Simulation summary

non-crystalline Ta19.5Zr8.1Si2.4O69.9 by r2SCAN with HSE06's shift (remark: a learned potential made the glass) -> theoretical optical band gap (Tauc) 4.715 eV, real part of the refractive index at 633 nm 2.088